Computed values

PET-OMAD-S (machine-learned potential) predicts that RbNaBr2 (P4/mmm, #123) (remark: doubtful: the cell and its end members may not have kept one structure) has a NaBr–RbBr mixing energy (Fm-3m endmembers as reference) of 72.28 meV/atom.